Simulation summary

Task: estimate the r²SCAN result for AgAl5 in Pmmm.
Answer: unit-cell volume 97.38 Å³ and number of formula units Z 1

Q: What does r²SCAN give for Ag3(NO3)2(SCN) in P-1?
A: The unit-cell volume is 387.5 Å³ and the number of atoms in the cell is 28.

Task: estimate the PET-OMat-S (machine-learned potential) result for NpCu4Al8 in I4/mmm.
Answer: unit-cell volume (26 atoms) 396.6 Å³ and volume per atom 15.25 Å³

Task: estimate the mBEEF result for Cr₅W₃ in No. 123.
Answer: unit-cell volume 102.1 Å³ and number of atoms in the cell 8